Computed values

When Na2AgP (Cmcm) is calculated with PET-OMAD, quasi-harmonic to first order (on a structure that the potential relaxed and DFT didn't), the direction-averaged linear CTE at 300 K (MLIP) is 23.9 ppm/K, the thermodynamic Grüneisen parameter at 300 K computed with a machine-learned interatomic potential is 1.19, the α_a(300 K) from a machine-learned interatomic potential is 15.8 ppm/K, the α_b (300 K, MLIP) is 10.0 ppm/K and the thermal expansion coefficient along the c axis at 300 K from a machine-learned potential is 46.0 ppm/K. When RbGaF3 (Fm-3m) is calculated with HSE, the calculated band gap is 5.00 eV. We ran r2SCAN+U on Cr3V5O16 (P1) and found that its V/N is 10.0 Å³/atom. When P5N4Cl11 (P1) is calculated with r2SCAN+D4, the mass per unit volume is 2.00 g/cc and the formation energy with respect to competing phases is 42 meV atom⁻¹.